DFT results

At the r2SCAN+rVV10 level, AlSnTe3 [P-31m] (on the lattice of AlGeTe3) shows a mean distance to the nearest neighbour of 2.737 Å and a mean distance from the Sn site to its 4 nearest neighbours of 2.720 Å.
According to r2SCAN's bands fitted to HSE06's (with spin-orbit coupling), zirconium diiodide [P63/mmc, hexagonal] (temperature: 600, bands: hse06, carriers: electrons, doping: 19) has a band gap of the bands used, in HSE06 with spin-orbit coupling of 0.78 eV.
According to r2SCAN+rVV10, a (011) slab of C12H10N2O4SZn [C2/c, monoclinic] (terminated by H (out of CH3), with N (out of HNO), CH (out of C2H), C (out of C2H), H, HO (out of HNO), CH2 (out of CH3) and H beneath) has an outer atoms move out from slab middle (H) of -0.29 Å.
At the HSE06 + spin-orbit coupling level, BaCuSb [P63/mmc, hexagonal] shows a undoped carriers of each sign (300 K) of 6.5e+18 per cm³, a undoped carriers of each sign (600 K) of 1.7e+19 per cm³ and a undoped carriers of each sign (900 K) of 3.6e+19 per cm³.